[HSE06] (102̄)-oriented SrBON surface [P2₁/c], outermost layer O, subsurface B, from the bulk band edges: surface electron affinity = 0.62 eV